Simulation summary

hexagonal Au2Ga3Mg3Rh (P-62m) was studied in DFT-r2SCAN, where its rigidity modulus equals 34.4 GPa, its modulus of elasticity equals 91.8 GPa, its Poisson ratio equals 0.33, its ρ_calc equals 8.52 g/cm3, its bulk modulus equals 84.6 GPa and its universal anisotropy factor A_U equals 1.6. orthorhombic Ga9Gd3Ni2 (Immm) was studied in DFT-r2SCAN, where its compression modulus equals 91 GPa. Within DFT-r2SCAN, rhombohedral GeMgTe2 (R-3m) is found to have a frequency of the lowest Γ-point optical mode (negative values denote imaginary frequencies) of 27.58 cm^-1. orthorhombic DyGa (Cmcm) was studied in DFT-r2SCAN, where its compression modulus equals 74 GPa. Within DFT-r2SCAN, tetragonal Al2In2Sr (I4/mmm) is found to have an enthalpy of formation of -0.30 eV atom⁻¹. Hf2NbAu (P4/mmm) was studied in DFT-r2SCAN, where its magnitude of C_Q(Nb) equals 85.0 MHz and its highest zero-field quadrupole resonance frequency of the Nb nuclei equals 14.2 MHz. Within DFT-r2SCAN, orthorhombic As2Ga5PS3 (Pmm2) is found to have a nearest-neighbour bond length d(Ga–S) of 2.21 Å, a nearest-neighbour bond length d(Ga–P) of 2.36 Å and a nearest-neighbour bond length d(Ga–As) of 2.41 Å. monoclinic MnN5Sr5 (C2/m) was studied in DFT-r2SCAN, where its second-order elastic constant C11 equals 99.3 GPa, its second-order elastic constant C12 equals 31.4 GPa, its second-order elastic constant C13 equals 20.9 GPa, its second-order elastic constant C22 equals 104 GPa, its second-order elastic constant C23 equals 30.5 GPa and its second-order elastic constant C33 equals 71.7 GPa. Within DFT-r2SCAN, La on Zr's site in HfZrO4 (Pc) (an ordered alloy) (remark: the host may rearrange around La_Zr(+1)) is found to have a (0/+1) defect level above the top of the valence band of -0.06 eV. Within DFT-r2SCAN, tetragonal B24CLi2 (P-4n2) is found to have an electronic density of states at the Fermi level N(E_F) of 0.18 per eV per atom. the orthorhombic CaTiO3(010)/tetragonal BaSrTi2O6(110) [perovskite (100)] interface was studied in r2SCAN+rVV10, where its ideal work of separation (W_sep) equals 2.79 J/m2, its minimum interfacial distance equals 1.91 Å and its interface dipole equals -2.22 eV. rhombohedral HgI2Mn (R-3m) was studied in r2SCAN+U+rVV10 shifted to the HSE06 gap, where its n(0) equals 2.31, its high-frequency dielectric constant equals 5.32, its real refractive index (589 nm) equals 2.45, its Δn(λ → ∞) equals 0.021, its optical birefringence at 589 nm equals 0.030 and its Abbe's number equals 11.